DFT results

RPBE+SOC run on gallium antimonide (GaSb) finished: cell volume V = 248.8 Å³, number of formula units Z = 4
r²SCAN+rVV10 run on orthorhombic Zn2BeO3 [Cmc2_1] finished: cell volume = 235.2 Å³, number of atoms in the cell = 24
DFT-r2SCAN run on hexagonal CsAgTe [P6_3/mmc] finished: conventional cell volume (6 atoms) = 227.0 Å³, volume per atom = 37.84 Å³
DFT-PBEsol run on monoclinic CrRu2Rh6 [C2/m] finished: unit-cell volume (Z = 2) = 238.4 Å³
GFN1-xTB (tight binding) run on monoclinic Ge5C3 [Cm] finished: cell volume (Z = 2) = 247.6 Å³
DFT-PBEsol run on beta-zinc pyrophosphate finished: unit cell volume (22 atoms) = 236.8 Å³
PBE+U run on cubic GdRuAl3 [Pm-3m] finished: unit-cell volume (Z = 3) = 271.1 Å³
DFT-r2SCAN run on monoclinic Ba3P2Se8 [C2] finished: conventional cell volume = 779.7 Å³, number of formula units Z = 2
DFT (LDA) run on cubic SrLaNi4 [F-43m] finished: cell volume V = 367.4 Å³, number of formula units Z = 4
GFN1-xTB (tight binding) run on cubic Al3GaP4 [P-43m] finished: cell volume = 173.2 Å³, number of formula units Z = 1
DFT-HSE06 run on HfZr2CoNi2Al3 [Amm2] finished: unit cell volume (Z = 2) = 280.3 Å³
DFT-PBEsol run on orthorhombic Sc2ZrNbAg4 [Pmm2] finished: unit cell volume = 147.3 Å³, number of formula units Z = 1